Calculated properties

| Crystal | Case | expt. | Method | Remark | Result |
|---|---|---|---|---|---|
| P4/mmm TiAl(110)/Fddd Sc2Te3(001) Schottky contact | - | - | r2SCAN+rVV10 with HSE06 band edges | this method failed a lab check: a barrier's change between two metals on one substrate | n-type barrier height 0.145 eV; p-type barrier height 0.184 eV |
| monolayer SnO on TiTe2 | - | - | r2SCAN+rVV10 with HSE06 band edges | this method failed a lab check: a barrier's change between two contacts, against spectra | n-type barrier height 2.61 eV; p-type barrier height 1.38 eV |
| BP(001)/Ru interface | - | - | r2SCAN with HSE06 band edges | this method failed a lab check: a barrier's change between two contacts on one III–V crystal; this method failed a lab check: a barrier's change between two nitrides or other such compounds on Si or Ge | n-type barrier height 1.23 eV; p-type barrier height 0.72 eV |
| Si(110)/NiB interface | - | - | r2SCAN with HSE06 band edges | this method failed its lab check | n-type barrier height 0.55 eV; p-type barrier height 0.57 eV |
| Pa-3 CoS2(100)/Fd-3m Ge(100) Schottky contact | - | - | r2SCAN+rVV10 with HSE06 band edges | this method failed a lab check: a barrier's change between two metals on one substrate | n-type barrier height 0.98 eV; p-type barrier height -0.31 eV |
| β-Ga2O3(001)/VCo2Ga interface | - | - | r2SCAN with HSE06 band edges | this method failed its lab check | n-type barrier height 0.56 eV; p-type barrier height 3.63 eV |
| P63/mmc Zr(0001) on Im-3 IrAs3(110) | - | - | r2SCAN+rVV10 with HSE06 band edges | this method failed a lab check: a barrier's change between two metals on one substrate | n-type barrier height 0.875 eV; p-type barrier height -0.146 eV |
| single-layer MoSSe (Se side down) contacted by TiTe2 | - | - | r2SCAN+rVV10 with HSE06 band edges | this method failed a lab check: a barrier's change between two contacts, against spectra | n-type barrier height 1.30 eV; p-type barrier height 0.643 eV |
| Pm-3n Mo3Ge(100)/Pnma Sb2S3(100) Schottky contact | - | - | r2SCAN+rVV10 with HSE06 band edges | this method failed a lab check: a barrier's change between two metals on one substrate | n-type barrier height 0.603 eV; p-type barrier height 1.18 eV |
| P4/mmm TiAl(101)/R-3c LaAlO3(10-14) Schottky contact | - | - | r2SCAN+rVV10 with HSE06 band edges | this method failed a lab check: a barrier's change between two metals on one substrate | n-type barrier height 0.929 eV; p-type barrier height 4.31 eV |
| O-terminated diamond(110)/TaV2 interface | - | - | r2SCAN with HSE06 band edges | this method failed its lab check | n-type barrier height 3.99 eV; p-type barrier height 1.30 eV |
| Fm-3m Pt(110)/Pnma YCuS2(001) Schottky contact, lattice match 2 | - | - | r2SCAN+rVV10 with HSE06 band edges | this method failed a lab check: a barrier's change between two metals on one substrate | n-type barrier height 1.57 eV; p-type barrier height 1.08 eV |
| Cmcm Fe3Al2Si4(001)/R-3m MgCN2(01-12) Schottky contact | - | - | r2SCAN+rVV10 with HSE06 band edges | this method failed a lab check: a barrier's change between two metals on one substrate | n-type barrier height 1.32 eV; p-type barrier height 3.70 eV |
| Ti2AlN on AlGaN2(000-1) | - | - | r2SCAN with HSE06 band edges | this method failed its lab check | n-type barrier height 0.08 eV; p-type barrier height 4.10 eV |
| interface between Na(110) and fluorite-type ThO2(111) | - | - | r2SCAN+rVV10 with HSE06 band edges | - | n-type barrier height 1.23 eV |
| amorphous Ga0.6Zr0.4O1.46N0.16/single-layer WSe2 stack | - | - | r2SCAN with hybrid band edges | a learned potential made the glass; this method failed its lab check | conduction band discontinuity (insulator minus the semiconductor) 0.635 eV; valence band discontinuity (barrier for holes from the semiconductor into the insulator) 2.481 eV |
| P6/mmm ThIr5(11-21)/F-43m BAs(110) Schottky contact | - | - | r2SCAN+rVV10 with HSE06 band edges | this method failed a lab check: a barrier's change between two metals on one substrate | n-type barrier height 1.16 eV; p-type barrier height 0.598 eV |
| Fm-3m Au(100)/P6_3/mmc CuAlO2(10-10) Schottky contact | - | - | r2SCAN+rVV10 with HSE06 band edges | this method failed a lab check: a barrier's change between two metals on one substrate | n-type barrier height 2.06 eV; p-type barrier height 1.45 eV |
| Fm-3m TaN(100)/P4_2/nmc HfO2(001) Schottky contact | - | - | r2SCAN+rVV10 with HSE06 band edges | this method failed a lab check: a barrier's change between two metals on one substrate | n-type barrier height 1.17 eV; p-type barrier height 5.14 eV |
| PtGa2 on CdSe(0001) | - | - | r2SCAN with HSE06 band edges | this method failed a lab check: a barrier's change between two contacts on one III–V crystal; this method failed a lab check: a barrier's change between two nitrides or other such compounds on Si or Ge | n-type barrier height -0.01 eV; p-type barrier height 1.43 eV |
| P6_3/mmc Co(10-11)/Pmc2_1 AlGaN2(010) [wurtzite (10-10)] Schottky contact | - | - | r2SCAN+rVV10 with HSE06 band edges | this method failed a lab check: a barrier's change between two metals on one substrate | n-type barrier height 1.94 eV; p-type barrier height 2.44 eV |
| Yb3Si5 on GaN(0001) | - | - | r2SCAN with HSE06 band edges | this method failed its lab check | n-type barrier height 0.68 eV; p-type barrier height 2.47 eV |
| Ge(001)/TaB interface | - | - | r2SCAN with HSE06 band edges | this method failed its lab check | n-type barrier height 0.71 eV; p-type barrier height -0.06 eV |
| I4/mcm Pt3Ge(112)/P2_1/c Pb2O3(100) Schottky contact | - | - | r2SCAN+rVV10 with HSE06 band edges | this method failed a lab check: a barrier's change between two metals on one substrate | n-type barrier height 0.423 eV; p-type barrier height 1.56 eV |
| interface between Sb(0001) and wurtzite-type AlN(10−10) | - | - | r2SCAN+rVV10 with HSE06 band edges | - | n-type barrier height 3.20 eV |
| 4H-SiC(000-1)/Ti5Si3 interface | - | Ti5Si3 on SiC (α): Schottky barrier for electrons = 0.9 eV (n-type, polycrystalline silicide contact) | r2SCAN with HSE06 band edges | this method failed its lab check | n-type barrier height 1.72 eV; p-type barrier height 1.41 eV |
| InGaP2(110)/HfC interface | - | - | r2SCAN with HSE06 band edges | this method failed a lab check: a barrier's change between two contacts on one III–V crystal; this method failed a lab check: a barrier's change between two nitrides or other such compounds on Si or Ge | n-type barrier height 0.824 eV; p-type barrier height 0.909 eV |
| R-3m Bi(01-12)/R-3c AlF3(10-14) Schottky contact | - | - | r2SCAN+rVV10 with HSE06 band edges | this method failed a lab check: a barrier's change between two metals on one substrate | n-type barrier height 1.07 eV; p-type barrier height 9.68 eV |
| Co in place of Ti at the interface of C49-TiSi2(010) on Si(001) | 1.69×10¹⁴ per cm² | - | HSE06 | another sort of site lies lower; a lone dopant may differ; an idealized interface; the same calculation in r2SCAN failed its lab check | electron SBH 0.60 eV; hole Schottky barrier height 0.55 eV |
| single-layer InSe contacted by Pb(110) | - | - | r2SCAN+rVV10 with HSE06 band edges | this method failed a lab check: a barrier's change between two contacts, against spectra | n-type barrier height 0.122 eV; p-type barrier height 2.29 eV |
| diamond(111)/Li interface | - | - | r2SCAN with HSE06 band edges | this method failed its lab check | n-type barrier height 4.00 eV; p-type barrier height 1.30 eV |
| amorphous Sr2Tb2O5/GaN stack | - | - | r2SCAN with hybrid band edges | a learned potential made the glass; this method failed a lab check: barrier for electrons; 4f levels left out | conduction band discontinuity (insulator minus the semiconductor) 1.31 eV |